DFT results

Li6CaPb2O6 (R-3, #148) by r²SCAN -> total magnetic moment 0.00 μB/formula unit
NiPd2Tl (P4/mmm, #123) by GGA-PBEsol (remark: another spin order may be lower) -> total magnetic moment 0.54 μB/formula unit
Sc4Mn4Si3Ge (Pm) by HSEsol (remark: another spin order may be lower) -> total magnetic moment 15.02 μB/formula unit
rutile VO2 (P42/mnm, #136) by GGA-PBEsol -> total magnetic moment 0.99 μB/formula unit